DFT results

r2SCAN meta-GGA run on NiMgLa₂Ca in P4/mmm finished: spectral extent of optical hyperbolicity = 0.00 eV, mean imaginary part of the interband dielectric function from 800 to 2500 nm = 31
r²SCAN+rVV10 run on PaInNaCl₆ in P3̄1c finished: magnitude of ms(Pa) with SOC = 0.86 Bohr magnetons, total spin moment M_spin with spin–orbit coupling (SOC) = 0.93 μB per formula unit
r2SCAN meta-GGA run on Ti₃Dy₂Si₄ in P4₁2₁2 finished: average Bader volume of Dy = 16.3 Å^3, average Bader volume of Ti = 11.6 Å^3, average Bader volume of Si = 23.2 Å^3
r2SCAN meta-GGA run on CsPaWO6 in Imma finished: splitting of the top two valence bands = 0.04 eV
vdW-DF2 run on RhKCs₂H₆ in Fm3̄m finished: lowest zone-center optical phonon frequency (negative if imaginary) = 73.04 cm-1
r2SCAN meta-GGA run on Cu₃Ge in Fm3̄m finished: formation energy = 0.07 eV per atom
r²SCAN+U run on PbNiMo2O8 in P-3m1 finished: magnitude of ms(Ni) with SOC = 1.72 Bohr magnetons, total spin moment M_spin with spin–orbit coupling (SOC) = 2.00 μB per formula unit
HSEsol run on Hf₂CS in R3m finished: DOS near EF (about ±0.4 eV) = 0.114 states/eV per atom